A tin substitutional on indium in AgInS₂O₈ in #12 (in the growth that favours it most) was studied in r²SCAN with HSE06 band edges, where its energy of formation for net charge +1 with the electron chemical potential at the VBM equals -1.52 eV, its energy of formation for net charge 0 with the electron chemical potential at the VBM equals 1.32 eV and its energy of formation for net charge -1 with the electron chemical potential at the VBM equals 3.43 eV. Pt₇La₄ in #21 was studied in r²SCAN, where its cell volume per atom equals 22.5 Å^3/atom. Within r²SCAN+rVV10, La4RuCl5 in C2/m is found to have a color coordinate L* of 55, an a* of 6, a CIELAB yellow-blue coordinate b* of -9 and a CIELAB chroma C* of 10. CoFe₇ in #47 was studied in r²SCAN, where its average Bader volume of Fe equals 11.5 Å^3 and its average Bader volume of Co equals 12.0 Å^3. A vacancy–lithium defect pair (V(Ga)–Liᵢ) in GaAs was studied in HSE06 (remark: the atom fills the vacancy), where its defect magnetic moment μ in the q = -2 state equals 0 Bohr magnetons. Ca3Ag2In in P4/mmm was studied in r²SCAN, where its minimum Ca–Ag interatomic distance equals 3.19 Å and its minimum Ca–In interatomic distance equals 3.33 Å. Within r²SCAN, In_Si at the CoSi(001)/Si(001) interface (1.35×10¹⁴ per cm²) (remark: an idealized interface; this method failed its lab check) is found to have a ΔΦ_Bn (doped − undoped) of 0.19 eV. Mg₄Ca₃ in #139 was studied in r²SCAN, where its density of states at the Fermi energy equals 0.53 per eV per atom.